Calculated properties

BaLiRb₂Cl₅ (Cmc2₁)
functional: HSE06 hybrid DFT
calculated E_gap: 6.41 eV

Co₁₄FeMn (Cmmm)
functional: r2SCAN meta-GGA
maximum ρλ over the transport axes: 8.92 ×10⁻¹⁶ Ω m²
transport spin polarization: 55 %

SrPd2GaSi (P4/nmm), (100) surface, 6.4 Å film
functional: HSE03
remark: doubtful: it includes the strain energy of another functional's geometry
surface energy: 0.89 J/m^2

SnZrS₃Se (P3m1), Ta_Zr (site 2 of 2), 1 in 6
functional: r2SCAN+D3(BJ)
substitution energy E_sub: 2.25 eV

LaNi2Al5 (Immm)
functional: r2SCAN meta-GGA
ε_2 at 0.5 eV excluding the intraband (Drude) term: 35
ε_2 at 0.75 eV excluding the intraband (Drude) term: 33
ε_2 at 1 eV excluding the intraband (Drude) term: 24
ε_2 at 1.25 eV excluding the intraband (Drude) term: 20
ε_2 at 1.5 eV excluding the intraband (Drude) term: 20
ε_2 at 2 eV excluding the intraband (Drude) term: 24

Zr₃Ag₂OF₁₂ (R3̄m)
functional: r2SCAN meta-GGA
d_NN(Zr–F): 1.98 Å
d_NN(Zr–O): 2.06 Å
d_NN(Ag–F): 2.49 Å

NiFe (Cm)
functional: r2SCAN meta-GGA
d_NN(Fe–Ni): 2.44 Å

Zr3Ti3Sn2Si (P-62m)
functional: r2SCAN meta-GGA
calculated E_gap: 0.00 eV

Ag2AuAsTe4 (P2/m)
functional: r2SCAN+rVV10
⟨q_Bader⟩(Ag): 0.16 e
⟨q_Bader⟩(Au): -0.23 e
⟨q_Bader⟩(As): 0.20 e
⟨q_Bader⟩(Te): -0.07 e

Bi₂Sr₄O (I4mm)
functional: r2SCAN+rVV10
electron DOS effective mass: 0.30 m₀
conduction-band effective DOS at room temperature: 4.2e+18 cm^-3
energy of the next conduction band above the lowest one: 0.27 eV
hole effective mass: 0.39 m₀
density of states effective mass of holes: 0.84 m₀
valence-band effective DOS at room temperature: 1.9e+19 cm^-3

RuGd₂B₆ (Pbam), (041)-oriented surface, B termination above 2 B
functional: r2SCAN meta-GGA
Δz of surface B (positive away from the slab center): -0.25 Å

IrLa₆O₁₂ (R3̄)
functional: r2SCAN meta-GGA
Pugh ratio (K/G): 2.49
longitudinal sound velocity: 5.48 km/s
transverse sound velocity: 2.80 km/s
average sound velocity: 3.14 km/s
Debye temperature θ_D: 371 K
minimum phonon thermal conductivity: 0.97 W m⁻¹ K⁻¹

CuAg2Zn (P4mm)
functional: r2SCAN meta-GGA
lightness (L*): 96
CIELAB red-green coordinate a*: -5
b*: 15
metric chroma C*_ab: 15

AuNbBaAs₂ (I4̄m2)
functional: DFT (PBEsol)
incompressibility: 68 GPa

TlLa₃ (Pm3̄m)
functional: r2SCAN meta-GGA
lanthanum site moment: 0.23 Bohr magnetons
thallium site moment: -0.03 Bohr magnetons

Sn₂NiZnY (I4̄m2)
functional: mTASK
density of states within about 0.2 eV of the Fermi energy: 0.210 states/eV per atom

delafossite copper(I) aluminate (R3̄m), (112̄0)-oriented surface, 5.7 Å film
functional: HSE06 hybrid DFT
calculated E_gap: 3.01 eV

Mg₂Ba₂As₃ (C2/m), hole carriers
functional: r2SCAN + SOC
remark: The undoped crystal's own electrons and holes change the coefficient by 10 μV/K or more up to 10¹⁸ per cm³ at 600 K and up to 10¹⁹ at 900 K, and the second set's often at heavier doping and lower temperature too. Those values hang on the gap, and on giving electrons and holes the same relaxation time. r2SCAN usually makes a gap too narrow
thermoelectric power (TEP) at room temperature with doping of 1e+18 per cubic centimetre: 518 uV/K
thermoelectric power (TEP) at room temperature with doping of 1e+19 per cubic centimetre: 322 uV/K
thermoelectric power (TEP) at room temperature with doping of 1e+20 per cubic centimetre: 137 uV/K

CoIr₃ (P6̄m2), (112̄0)-oriented surface, 5.4 Å film
functional: PBEsol+DMFT
max. long-lived d moment (PM state): 1.411 Bohr magnetons
largest equal-time local magnetic moment of any d shell: 1.830 Bohr magnetons
mass enhancement m*/m: 2.109

Y₂LaRb₃Te₆ (C2/m)
functional: r2SCAN+rVV10
formation energy per atom: -1.68 eV per atom

InSe3 (P1), As on Se's site, site 1a at 0.98 0.73 0.35, in the growth that favours it most
functional: r2SCAN+rVV10 with HSE06 band edges
remark: further charges may be stable
charge-state 0 formation energy (E_F at the VB maximum): 0.56 eV
charge-state -1 formation energy (E_F at the VB maximum): 0.95 eV

SnHg₃Ca (I4mm)
functional: r2SCAN meta-GGA
formation energy per atom: -0.23 eV per atom

Rb₈Sb₂Se (Immm)
functional: r2SCAN+rVV10
Pugh ratio (K/G): 1.92
longitudinal sound velocity: 2.51 km/s
transverse sound velocity: 1.39 km/s
average sound velocity: 1.55 km/s
Debye temperature θ_D: 132 K
minimum phonon thermal conductivity: 0.24 W m⁻¹ K⁻¹

Sn₂Ag₂La₂Ba (R3̄m)
functional: r2SCAN meta-GGA
4d-projected electron count per Ag site in the occupied bands: 9.7
DOS-weighted average of E − E_F over occupied Ag 4d states: -5.46 eV
5s-projected electron count per Sn site in the occupied bands: 1.5
DOS-weighted average of E − E_F over occupied Sn 5s states: -7.55 eV
5p-projected electron count per Sn site in the occupied bands: 3.4
DOS-weighted average of E − E_F over occupied Sn 5p states: -2.10 eV

SnRu₅Hf₄ (P4/mmm)
functional: r2SCAN meta-GGA
reflectance dip wavelength: 540 nm
dip reflectance: 46 %

Al₆Sr₂O₁₁ (Pnnm)
functional: r2SCAN meta-GGA
incompressibility: 123 GPa

Mn₇LaO₁₂ (C2/m)
functional: r2SCAN+U
Bader volume averaged over La sites: 16.2 Å^3
Bader volume averaged over Mn sites: 8.2 Å^3
Bader volume averaged over O sites: 11.4 Å^3

layered perovskite distrontium ruthenate, j: 0.31, double counting: following, bands: pbesol, kelvin: 600
functional: PBEsol+DMFT at 600 K with J = 0.31 eV
proportion of states on the magnetic ions at the poorer edge of the DMFT band gap, defined as 0 if the gap is absent or set by a broad band: 0.00 %

BaN₂Br₂ (P3̄m1)
functional: r2SCAN+rVV10
m_e* in the ab plane: 3.9 m₀
m_e* along c: 1.6 m₀

Sn₅Ag₆Sr₃ (Immm)
functional: r2SCAN+rVV10
incompressibility: 62 GPa

Mn₄Sc₄Si₃Ge (Pm)
functional: r2SCAN meta-GGA
total magnetic moment per atom: 1.13 μB/atom

FeCaTeO₆ (P3̄1c)
functional: HSE06 hybrid DFT
calculated E_g^dir: 1.75 eV
calculated band gap in the presence of spin-orbit coupling: 1.62 eV